TaW5Mo3 (P-1, triclinic), substitutional Nb impurity at the Ta site (NbTa), 1/4 substitution / HISS / average DOS within approximately ±0.4 eV of the Fermi level: 0.310 states/eV per atom
CrGaAl2 (I4/mmm, tetragonal), substitutional Fe impurity at the Cr site (FeCr), 1/8 substitution / SOGGA11 / average DOS within approximately ±0.4 eV of the Fermi level: 0.388 states/eV per atom / total spin moment per cell: 0.092 μB / maximum site-projected spin moment: 1.847 μB
ordered Hf2.5Zr0.5Se4 (P1, triclinic), uniaxial strain ε = +0.5% along [001] / GGA-PBEsol / average DOS within approximately ±0.4 eV of the Fermi level: 0.493 states/eV per atom / total energy per atom referenced to zero strain: 0.203 meV/atom / σ (uniaxial, tension positive): 0.544 GPa
D022 MoNi3 / HSE / average DOS within approximately ±0.4 eV of the Fermi level: 0.525 states/eV per atom
HfFeB4 (Cmmm), N substituting for B (site 2 of 3), 1 in 16 / HSE / average DOS within approximately ±0.4 eV of the Fermi level: 0.252 states/eV per atom
V3W5 (P4/mmm, tetragonal), neutral W vacancy defect (Va_{W}) (next to 5 V and 9 W), supercell size: 32 atoms / optPBE-vdW / average DOS within approximately ±0.4 eV of the Fermi level: 0.742 states/eV per atom
NbWMo2Si8 (I4/mmm, tetragonal), neutral Mo vacancy defect (VMo), supercell size: 24 atoms / r²SCAN / average DOS within approximately ±0.4 eV of the Fermi level: 0.270 states/eV per atom
UAuSb2 (P4/nmm, tetragonal), +1% (001) biaxial strain / HSE / average DOS within approximately ±0.4 eV of the Fermi level: 0.462 states/eV per atom
Si2C (Cm, monoclinic), substitutional B impurity at the C site (BC) (site 1 of 4), 1/12 substitution / HSE / average DOS within approximately ±0.4 eV of the Fermi level: 0.054 states/eV per atom
UAgCu4 (F-43m, cubic), substitutional Ta impurity at the U site (TaU), 1/4 substitution / MS-B86bl (remark: not the ground state) / average DOS within approximately ±0.4 eV of the Fermi level: 0.943 states/eV per atom / spin polarisation near the Fermi level: 58.91 % / total spin moment per cell: 5.226 μB / maximum site-projected spin moment: 1.820 μB
HfMoSn2S8 (C2/m, monoclinic) / DFT-LDA / average DOS within approximately ±0.4 eV of the Fermi level: 0.473 states/eV per atom
TiNbSn4 (I4/mcm, tetragonal), substitutional Hf impurity at the Nb site (HfNb), 1/4 substitution / GGA-PBEsol / average DOS within approximately ±0.4 eV of the Fermi level: 0.727 states/eV per atom